cesium hexachloroplatinate (111) (Fm-3m)/cesium tellurium chloride (111) (Fm-3m) | r2SCAN+rVV10 | interfacial work of separation 0.335 J m⁻² | shortest distance across the interface 3.59 Å | dipole-induced potential shift at the interface 0.0106 eV
Pt(111) on Zr-ended CaZrO3(010) (orthorhombic perovskite structure) | r2SCAN+rVV10 (remark: this method failed a lab check: a work of adhesion's change between two substrates) | interfacial work of separation 1.61 J m⁻² | work of adhesion (lesser of the work of separation and twice the metal surface energy) 1.61 J m⁻² | Young contact angle θY 103 °
Pd3Sn(110) (Pm-3m)/aluminum fluoride (10-14) (R-3c) | r2SCAN+rVV10 (remark: this method failed a lab check: work of separation) | interfacial work of separation 0.53 J m⁻²
Cmcm ScSi(001) on Imm2 Cu2SnTe3(101) | r2SCAN+rVV10 | interfacial work of separation 1.54 J m⁻² | shortest distance across the interface 2.30 Å | contact potential difference Φ(film) − Φ(substrate) -0.795 eV
sodium chloride (110) (Fm-3m)/beryllium sulfide (110) (F-43m) | r2SCAN+rVV10 | interfacial work of separation 0.316 J m⁻² | shortest distance across the interface 2.04 Å | dipole-induced potential shift at the interface -0.772 eV
ScPt3(111) (Pm-3m)/zirconium diboride (0001) (P6/mmm) | r2SCAN+rVV10 | interfacial work of separation 5.30 J m⁻² | shortest distance across the interface 2.23 Å | contact potential difference Φ(film) − Φ(substrate) -1.19 eV
nickel monoaluminide (110) (Pm-3m)/Ba2OTe(001) (P4/nmm) | r2SCAN+rVV10 (remark: this method failed a lab check: work of separation) | interfacial work of separation 0.530 J m⁻²
P-3m1 MgO2H2(0001) on F-43m InP(111)A, fit 2 | r2SCAN+rVV10 | interfacial work of separation 0.445 J m⁻² | shortest distance across the interface 2.31 Å | dipole-induced potential shift at the interface -2.17 eV
nickel monoaluminide (111) (Pm-3m)/gadolinium orthogallate (110) (Pnma) | r2SCAN+rVV10 (remark: this method failed a lab check: work of separation) | interfacial work of separation 2.03 J m⁻²
nickel monoaluminide (110) deposited on Y-terminated aluminium diboride-type yttrium diboride (0001) | r2SCAN+rVV10 | interfacial work of separation 2.89 J m⁻² | work of adhesion (lesser of the work of separation and twice the metal surface energy) 2.89 J m⁻² | Young contact angle θY 63 ° | equilibrium interfacial distance d0 2.63 Å
YPd3(100) (Pm-3m)/titanium nitride (100) (Fm-3m) | r2SCAN+rVV10 | interfacial work of separation 2.79 J m⁻² | shortest distance across the interface 2.15 Å | contact potential difference Φ(film) − Φ(substrate) 2.02 eV
R-3m Ti5Al2C3(0001) on P4/nmm SnO(001) | r2SCAN+rVV10 (remark: this method failed a lab check: work of separation) | interfacial work of separation 1.93 J m⁻²
zirconium carbide (100) (Fm-3m)/ditungsten boride (211) (I4/mcm) | r2SCAN+rVV10 | interfacial work of separation 3.47 J m⁻² | shortest distance across the interface 1.63 Å | contact potential difference Φ(film) − Φ(substrate) -0.79 eV
YGa2(0001) (P6/mmm)/zirconium silicon selenide (001) (P4/nmm) | r2SCAN+rVV10 | interfacial work of separation 2.07 J m⁻² | shortest distance across the interface 2.83 Å | contact potential difference Φ(film) − Φ(substrate) -1.17 eV
YAg(110) (Pm-3m)/boron nitride (110) (F-43m) | r2SCAN+rVV10 (remark: this method failed a lab check: work of separation) | interfacial work of separation 1.72 J m⁻²
silver(100) (Fm-3m)/Cu2HgSiTe4(110) (I-42m), coincidence cell 3 | r2SCAN+rVV10 (remark: this method failed a lab check: work of separation) | interfacial work of separation 1.23 J m⁻²